DFT results

* RuSnYO6 in #163, double counting: following, bands: pbesol, kelvin: 600: PBEsol+DMFT at 600 K, paramagnetic gap of the paramagnet by DMFT 1.2 eV, paramagnet's largest lasting local moment along one axis by DMFT 2.43 μB, largest instantaneous local moment along one axis by DMFT 2.73 μB